First-principles data

| Crystal | Space group | Case | Functional | Remark | Result |
|---|---|---|---|---|---|
| K2LiInAs2 | Cmce | - | r2SCAN+rVV10 | - | slope of E_g versus pressure 111 meV/GPa; calculated V(dE_g/dV) -3.25 eV; calculated volume deformation potential of the minimum direct band gap -3.53 eV; incompressibility K 29.2 GPa |
| RaNp(PO4)2 | #15 | - | r²SCAN | - | energy above the ground-state hull 0.0 meV atom⁻¹; cohesive energy per atom 6.00 eV/atom; volumetric mass density 6.67 g/cc; SOC-corrected formation energy -3.058 eV/atom |
| Ir2O2F3 | #44 | - | r²SCAN | the magnetic order is undecided | highest magnetic moment on any atom 0.22 μ_B; magnetisation μ_0M 0.14 T; absolute DOS spin polarization at E_F 70 %; energetic preference for ferromagnetism over the lowest-lying alternative ordering 1.3 meV per magnetic atom |
| InGa2N3 | Cmc21 | interstitial N | r2SCAN with HSE06 band edges | further charges may be stable | (3+/2+) CTL below the CBM 2.13 eV; (2+/1+) CTL below the CBM 1.73 eV; (1+/0) CTL above the VBM 1.73 eV; (1+/0) CTL below the CBM 0.44 eV |